BaGa2B2O7 (Cmcm)
functional: r2SCAN
remark: doubtful
hole mass (harmonic mean over directions): 2.349 m_e

cubic perovskite potassium metatantalate, started as Pm-3m
functional: RS-DDH
calculated band gap: 3.90 eV
experimental value: band gap 3.5 eV (perovskite)

cubic Al1 Mg1 Rh1 Ti1 (#216)
functional: r2SCAN
largest shear thickness coupling k2: 0.2 %
largest clamped film e31f: 0.28 C/m²
largest harvesting figure: 0.22 GPa

monoclinic As3 Mg2 P1 Sn2 (#5)
functional: r2SCAN
remark: signs depend on the cell's orientation
second-harmonic coefficient (d16): 72.1 pm/V
second-harmonic coefficient (d23): -66.5 pm/V
second-harmonic coefficient (d14): -57.4 pm/V
second-harmonic coefficient (d22): -0.29 pm/V

tetragonal Ag1 Ba1 Si3 (#107)
functional: r2SCAN
bulk modulus: 71 GPa

tetragonal Cu1 In1 Pd2 (#139)
functional: r2SCAN
formation energy: -0.44 eV/atom

monoclinic Co1 F4 Tl1 (#15)
functional: r2SCAN+U
energy above hull: 54 meV/atom
density: 6.45 g/cm³
formation energy with spin-orbit coupling: -2.110 eV/atom

Np2O2S (P-3m1)
functional: r2SCAN
quadrupole coupling size (S): 2.31 MHz
highest NQR line (S): 1.16 MHz

SrV3O8 (C2/m)
functional: r2SCAN+U
effective density of valence states at 300 K: 5.8e+20 per cm³
distance to the next valence band of its spin: 1.02 eV
distance to the valence top of the other spin: 1.09 eV

orthorhombic As4 Sr3 (#43), Ge at the As position, site 16b at 0.09 0.5 0.0, in the growth that favours it most
functional: r2SCAN+rVV10 with HSE06 band edges
formation energy with Fermi level at valence band top (charge +1): 0.88 eV
formation energy with Fermi level at valence band top (charge 0): 0.98 eV
formation energy with Fermi level at valence band top (charge -1): 1.59 eV

tetragonal Bi2 I1 Nd1 O4 (#123), p-type carriers
functional: HSE06
Seebeck coefficient at 300 K (doping 1e+18 per cm³): 606 μV/K
Seebeck coefficient at 300 K (doping 1e+19 per cm³): 407 μV/K
Seebeck coefficient at 300 K (doping 1e+20 per cm³): 211 μV/K
Seebeck coefficient at 300 K (doping 1e+21 per cm³): 55 μV/K

monoclinic Fe1 S3 Tl1 V1 (#11)
functional: r2SCAN
volume: 21.0 Å³/atom

MnN (I4/mmm), +2% biaxial strain in the (001) plane
functional: PBEsol+DMFT
largest lasting moment of a d shell in the paramagnet: 3.533 μB
largest instantaneous moment of a d shell: 3.738 μB

Ag2Cu2TeO6 (C2/m)
functional: r2SCAN shifted to the HSE06 gap
refractive index at long wavelengths: 2.14
electronic permittivity: 4.56
refractive index at 589 nm: 2.31
birefringence at long wavelengths: 0.220
birefringence at 589 nm: 0.348
onset of direct absorption at 1 per μm: 2.44 eV

chalcopyrite CuBS$_2$, Cr at the Cu position
functional: r2SCAN with HSE06 band edges
transition level above valence band (+1/0): 1.25 eV
transition level below conduction band (+1/0): 1.51 eV

BaTiSi3O9 (P-6c2), holes
functional: HSE06 + SOC
highest power factor over relaxation time (300 K): 13 ×10¹⁰ W/(m K² s)
highest power factor over relaxation time (600 K): 26 ×10¹⁰ W/(m K² s)
highest power factor over relaxation time (900 K): 32 ×10¹⁰ W/(m K² s)